According to r²SCAN+SOC, WRu2Ag [Fm-3m] has an average DOS within approximately ±0.2 eV of the Fermi level of 0.915 states/eV per atom and an average electron speed at the Fermi level of 3.222 10⁵ m/s.

According to MS2, NbSe [Pm-3m] has an average DOS within approximately ±0.2 eV of the Fermi level of 0.557 states/eV per atom.

According to DFT (PBEsol), AgLi [I41/amd] (on the lattice of AgAl) has an average DOS within approximately ±0.2 eV of the Fermi level of 0.329 states/eV per atom, an average electron speed at the Fermi level of 8.685 10⁵ m/s, an orientationally averaged unscreened plasma frequency of 6.690 eV, a basal-plane Drude plasma energy ħω_p of 6.107 eV, a ħω_p,c of 7.725 eV and an orientationally averaged ρλ figure of merit of 10.68 10⁻¹⁶ Ω m².

According to RPBE, B11 AgZr [P4/nmm] (6 GPa) has an average DOS within approximately ±0.2 eV of the Fermi level of 0.560 states/eV per atom and an average electron speed at the Fermi level of 4.965 10⁵ m/s.